r2SCAN+D3(BJ) predicts that ordered VSe1.25S0.75 (space group Cm) has a Se–neighbour distance averaged over the 3 closest atoms of 2.493 Å and a S–neighbour distance averaged over the 3 closest atoms of 2.351 Å.